- Lu<sub>3</sub>YO<sub>6</sub> (R-3, No. 148): r2SCAN+U, at the ground state's structure estimated depth of the Ce³⁺ 5d level below the conduction band edge 0.03 eV
- K<sub>2</sub>LiYH<sub>6</sub> (Fm-3m, No. 225): r2SCAN+U, at the ground state's structure estimated depth of the Ce³⁺ 5d level below the conduction band edge 0.69 eV
- Cs<sub>2</sub>NaGdH<sub>4</sub>F<sub>2</sub> (Imm2, No. 44): PBEsol, at the ground state's structure estimated depth of the Ce³⁺ 5d level below the conduction band edge 1.00 eV
- Sr<sub>2</sub>AlPN<sub>4</sub> (I-4, No. 82): r2SCAN+U, at the ground state's structure estimated depth of the Ce³⁺ 5d level below the conduction band edge 1.48 eV